DFT results

Q: What does r2SCAN give for Sc2Zn5In [Amm2, No. 38]?
A: The lattice constant a is 4.419 Å, the lattice constant b is 5.927 Å, the lattice constant c is 10.52 Å, the density is 6.405 g/cm³ and the mean distance to the nearest neighbour is 2.767 Å.

Task: estimate the r2SCAN result for VRh8 [I4/mmm, No. 139] (at 3 GPa).
Answer: lattice constant a 8.021 Å, lattice constant c 3.766 Å, density 11.98 g/cm³, mean distance to the nearest neighbour 2.624 Å, shortest distance from V to its first shell of neighbours 2.631 Å and longest distance from V to its first shell of neighbours 2.649 Å